DFT results

Task: estimate the PBEsol result for KCaP (P4/nmm).
Answer: lowest zone-center optical phonon frequency (negative if imaginary) 79.12 cm-1

Q: What does r²SCAN+U give for La2PuO6 (Immm)?
A: The shortest Pu–O bond length is 2.12 angstrom and the shortest La–O bond length is 2.41 angstrom.

Q: What does r²SCAN+rVV10 give for La6OsCl10 (P-1)?
A: The C45 is 2.1 GPa, the C46 is 0.6 GPa and the C56 is 2.2 GPa.

Task: estimate the r²SCAN result for Sr3Cu2Si2 (C2/m).
Answer: electron occupation of the 3d subshell per copper atom 9.8, normalized first moment of the occupied Cu 3d projected density of states about EF -2.90 eV, electron occupation of the 3p subshell per silicon atom 3.7 and normalized first moment of the occupied Si 3p projected density of states about EF -1.96 eV

Q: What does r²SCAN give for HfZrCSe (P-3m1)?
A: The rigidity modulus is 115 GPa, the Young's modulus (Y) is 279 GPa, the ν is 0.22, the density is 9.26 g/cm³, the bulk modulus is 163 GPa and the universal anisotropy index A^U is 0.07.

Task: estimate the r²SCAN result for TiNbRhIr (I-4m2).
Answer: L* 81, CIE a* -2, yellowness (b*) -1 and C*ab 2

Experiment gives Ag2Se (P212121) a density of 8.237 g/cm³ (orthorhombic, 293 K, X-ray diffraction).
Q: What does r²SCAN give for Ag2Se (P212121)?
A: The rigidity modulus is 13.8 GPa, the Young's modulus (Y) is 38.8 GPa, the ν is 0.40, the density is 8.11 g/cm³, the bulk modulus is 63.7 GPa and the universal anisotropy index A^U is 0.73.

Q: What does r²SCAN give for Hf4C2SbP (P-6m2)?
A: The average volume per atom is 16.2 Å³/atom.

Task: estimate the r²SCAN result for BaYMgNbO6 (P1) (remark: signs depend on the cell's orientation).
Answer: electro-optic tensor element r33 -3.62 pm/V, electro-optic tensor element r21 2.57 pm/V, electro-optic tensor element r62 2.34 pm/V, electro-optic tensor element r22 2.00 pm/V, electro-optic tensor element r43 -1.71 pm/V and electro-optic tensor element r51 1.50 pm/V

Task: estimate the PBEsol result for K2NaLiTe2 (P-4m2).
Answer: average volume per atom 31.8 Å³/atom

Q: What does r²SCAN give for KPbPdF6 (Imma)?
A: The convex hull distance ΔE_hull is 49 meV/atom, the cohesive energy is 3.66 eV/atom, the density is 4.98 g/cm³ and the formation enthalpy with spin-orbit coupling is -2.171 eV/atom.

Q: What does MACE-MPA-0 (machine-learned potential) give for Si5C (P3m1) (-0.8% biaxial strain parallel to (0001))?
A: The ΔE vs. the undeformed cell is 0.903 meV/atom and the average in-plane stress (σxx + σyy)/2 (tensile > 0) is -1.053 GPa.

Task: estimate the r²SCAN result for YbBeF4 (P21/c).
Answer: electron occupation of the 5d subshell per ytterbium atom 0.6, mean energy of the filled ytterbium 5d states measured from the valence band edge -9.86 eV, electron occupation of the 4f subshell per ytterbium atom 14, mean energy of the filled ytterbium 4f states measured from the valence band edge -0.05 eV, electron occupation of the 2p subshell per fluorine atom 5.6 and mean energy of the filled fluorine 2p states measured from the valence band edge -9.36 eV

Q: What does PBEsol give for Ta3Nb5Au2 (Amm2)?
A: The mean density of states in a window of roughly ±0.2 eV centred on EF is 0.920 states/eV per atom.

Q: What does r²SCAN give for TiRuZn (I4mm)?
A: The C11 is 279 GPa, the C12 is 148 GPa, the C13 is 123 GPa, the C33 is 237 GPa, the C44 is 101 GPa and the C66 is 139 GPa.

Q: What does r²SCAN give for LaY5S6 (C2/m)?
A: The mean Bader effective charge QB of La is 1.47 e, the mean Bader effective charge QB of Y is 1.74 e and the mean Bader effective charge QB of S is -1.70 e.